First-principles data

| Formula | Symmetry | Method | Result |
|---|---|---|---|
| tetragonal lutetium niobate | I4₁/amd | r²SCAN | cell volume 338.0 Å³; number of formula units Z 4 |
| tetragonal Y₅Ag | P4/mmm | GGA-PBEsol | cell volume 170.4 Å³; number of formula units Z 1 |
| cubic ordered Si₀.₅Sn₀.₅ | F4̄3m | GFN1-xTB (tight binding) | cell volume (8 atoms) 219.6 Å³ |
| monoclinic Ca₃CdZn₂N₂As₂ | Pm | HSE | cell volume (Z = 1) 189.3 Å³; volume per atom 18.93 Å³ |